Computed values

When Fe6SiC2F6 in P-31m is calculated with rev-vdW-DF2 (remark: another spin order may be lower), the magnetic moment per formula unit is 11.97 μB.
We ran DFT-r2SCAN on Sc2SbS in Pnma and found that its magnetic moment per formula unit is 0.00 μB.
We ran DFT-r2SCAN on Mg(CN)2 in P-43m and found that its magnetic moment per formula unit is 0.00 μB.
When Cu3WTi4 in P4/mmm is calculated with PBEsol+SOC (remark: another spin order may be lower), the magnetic moment per formula unit is 2.00 μB.
When Pb2VBr6 in C2/m is calculated with LDA+U (remark: another spin order may be lower), the magnetic moment per formula unit is 3.00 μB.
When Ca3PbS4 in I-43m is calculated with DFT-r2SCAN, the magnetic moment per formula unit is 0.00 μB.
We ran DFT-r2SCAN on CsK2LiGe2Si2 in P212121 and found that its magnetic moment per formula unit is 0.00 μB.
When Sr3RuFe2O9 in P-3m1 is calculated with SCAN+rVV10, the magnetic moment per formula unit is 10.89 μB.
When Na4BaBi2Te in P4/mmm is calculated with r2SCAN+rVV10, the magnetic moment per formula unit is 0.00 μB.
When KCuZnTe2 in I-4m2 is calculated with DFT-HSE06, the magnetic moment per formula unit is 0.00 μB.
We ran DFT-r2SCAN on Mn4Ti5 in R-3 and found that its magnetic moment per formula unit is 2.85 μB.
When Os4Tm11 in Fm-3m is calculated with r2SCAN+rVV10 (remark: 4f moments left out), the magnetic moment per formula unit is 0.00 μB.
When LiBePO4 in R3 is calculated with DFT-HSE06, the magnetic moment per formula unit is 0.00 μB.
We ran r2SCAN+rVV10 on Rb2TeSe in Pmmn and found that its magnetic moment per formula unit is 0.00 μB.
We ran DFT-r2SCAN on AuCo2Se4 in Fd-3m and found that its magnetic moment per formula unit is 0.00 μB.
When GaCuSb2 in Pca21 is calculated with r2SCAN+rVV10, the magnetic moment per formula unit is 0.00 μB.